First-principles data

Au2Pb alloyed with Fe at 8 of 16 Au positions was studied in r2SCAN (remark: it fails the test of stability), where its volume change vs. the unreacted elements equals -3.60 %, its heat of formation equals 0.169 eV/atom and its decomposition energy (compound minus competing phases) equals 0.22 eV/atom.
Au2Al with Zn on 5 of 16 Au sites and Ga on 2 of 8 Al sites was studied in r2SCAN (remark: it fails the test of stability), where its volume change vs. the unreacted elements equals -1.60 %, its heat of formation equals -0.249 eV/atom and its decomposition energy (compound minus competing phases) equals 0.068 eV/atom.
Cu6Sn5 with Ag on 5 of 12 Cu sites was studied in r2SCAN, where its volume change vs. the unreacted elements equals -2.15 %, its heat of formation equals 0.00110 eV/atom and its decomposition energy (compound minus competing phases) equals 0.038 eV/atom.
Au2Ga alloyed with Fe at 5 of 16 Au positions was studied in r2SCAN (remark: it fails the test of stability), where its volume change vs. the unreacted elements equals -4.77 %, its heat of formation equals -0.0388 eV/atom and its decomposition energy (compound minus competing phases) equals 0.11 eV/atom.
Cu3Al alloyed with Zn at 9 of 18 Cu positions was studied in r2SCAN, where its volume change vs. the unreacted elements equals -4.24 %, its heat of formation equals -0.133 eV/atom and its decomposition energy (compound minus competing phases) equals 0.027 eV/atom.
CuBi with Sb on 6 of 12 Bi sites was studied in r2SCAN, where its volume change vs. the unreacted elements equals -3.88 %, its heat of formation equals 0.0544 eV/atom and its decomposition energy (compound minus competing phases) equals 0.055 eV/atom.
AuSn alloyed with Zn at 3 of 10 Sn positions was studied in r2SCAN, where its volume change vs. the unreacted elements equals 3.97 %, its heat of formation equals -0.1747 eV/atom and its decomposition energy (compound minus competing phases) equals 0.0264 eV/atom.
Within r2SCAN, bulk NiBi is found to have a volume change vs. the unreacted elements of -18.8 %, a heat of formation of 4.54 kJ/mol and a decomposition energy (compound minus competing phases) of 4.6 kJ/mol.
bulk Cu3Sn was studied in r2SCAN, where its volume change vs. the unreacted elements equals -9.40 %, its heat of formation equals -0.744 kJ/mol, its decomposition energy (compound minus competing phases) equals 9.2 kJ/mol, its Young modulus equals 129 GPa, its bulk modulus B equals 125 GPa and its modulus of rigidity (G) equals 49 GPa.
Cu6Sn5 alloyed with Ni at 2 of 12 Cu positions was studied in r2SCAN, where its volume change vs. the unreacted elements equals -7.30 %, its heat of formation equals -0.0975 eV/atom and its decomposition energy (compound minus competing phases) equals -0.0103 eV/atom.
Within r2SCAN, bulk CoSb is found to have a volume change vs. the unreacted elements of -17.4 %, a heat of formation of -8.00 kJ/mol, a decomposition energy (compound minus competing phases) of 11.2 kJ/mol, a Young modulus of 147 GPa, a bulk modulus B of 100 GPa and a modulus of rigidity (G) of 59 GPa.
doubly substituted Au4Al (Au → Co at 5 of 16 Au sites, Al → Pb at 1 of 4 Al sites) was studied in r2SCAN (remark: it fails the test of stability), where its volume change vs. the unreacted elements equals 0.272 %, its heat of formation equals -0.0423 eV/atom and its decomposition energy (compound minus competing phases) equals 0.12 eV/atom.
Within r2SCAN, doubly substituted AuZn3 (Au → Ni at 2 of 8 Au sites, Zn → Al at 10 of 24 Zn sites) (remark: it fails the test of stability) is found to have a volume change vs. the unreacted elements of -1.19 %, a heat of formation of -0.2022 eV/atom and a decomposition energy (compound minus competing phases) of 0.1146 eV/atom.
CoSn3 alloyed with Pt at 4 of 8 Co positions was studied in r2SCAN, where its volume change vs. the unreacted elements equals -9.85 %, its heat of formation equals -0.182 eV/atom and its decomposition energy (compound minus competing phases) equals 0.022 eV/atom.
doubly substituted Ni3In7 (Ni → Pt at 2 of 6 Ni sites, In → Ga at 6 of 14 In sites) was studied in r2SCAN (remark: it fails the test of stability), where its volume change vs. the unreacted elements equals -9.35 %, its heat of formation equals -0.315 eV/atom and its decomposition energy (compound minus competing phases) equals 0.081 eV/atom.
Within r2SCAN, doubly substituted Pd5Al3 (Pd → Pt at 6 of 20 Pd sites, Al → Sn at 2 of 12 Al sites) is found to have a volume change vs. the unreacted elements of -8.01 %, a heat of formation of -0.844 eV/atom and a decomposition energy (compound minus competing phases) of 0.022 eV/atom.